## trigonal AuPdCs2 [P-3m1, #164]
r2SCAN+rVV10 results
mass per unit volume: 6.39 g cm⁻³
energy above the convex hull of competing phases: 17 meV per atom
energy of cohesion: 2.61 eV per atom
DOS at the Fermi level: 0.14 per eV per atom

## CaCuSi [P-62m]
PBE results
theoretical band gap: 0.00 eV

## monoclinic V2Sr2O7 [C2/m, #12]
r²SCAN results
mass per unit volume: 3.57 g cm⁻³
energy above the convex hull of competing phases: 26 meV per atom
energy of cohesion: 5.99 eV per atom

## rhombohedral ScAgSe2 [R3m, #160]
r²SCAN results
volume per atom: 23.8 Å³ per atom

## cubic AgTlRb2F6 [Fm-3m, #225]
HSE06 results
theoretical lowest direct bandgap: 2.53 eV
mass per unit volume: 5.20 g cm⁻³
energy above the convex hull of competing phases: -24 meV per atom

## cubic ordered Cd0.75Hg0.25S [P-43m, #215]
PET-OMAD-S (machine-learned potential) results
S-wave velocity of the polycrystalline material: 1.722 km/s
θD from elastic constants: 198.1 K

## cubic Cd3Sm [Fm-3m, #225]
r²SCAN results
remark: 4f moments left out
magnetization M: 0.00 μB per atom

## C15 ScIr2 [Fd-3m]
PBE+rVV10L results
mean density of states in a window of roughly ±0.2 eV centred on EF: 0.673 states/eV per atom

## Ba2AgO3 [Immm]
r²SCAN results
formation enthalpy: -2.05 eV per atom

## orthorhombic Ti3K2O7 [Aem2, #39]
r2SCAN+rVV10 results
volume per atom: 20.5 Å³ per atom

## orthorhombic PtLa3 [Pnma, #62]
r²SCAN results
magnetization M: 0.00 μB per atom

## tetragonal W2Ti [I4/mmm, #139]
r²SCAN results
mean density of states in a window of roughly ±0.2 eV centred on EF: 0.933 states/eV per atom
mean Fermi speed: 4.339 10⁵ m/s
intraband plasma frequency ωp (isotropic average): 6.112 eV
intraband plasma energy for polarisation parallel to the basal plane: 6.811 eV
unscreened plasma frequency along c: 4.391 eV
direction-averaged ρλ: 7.011 10⁻¹⁶ Ω m²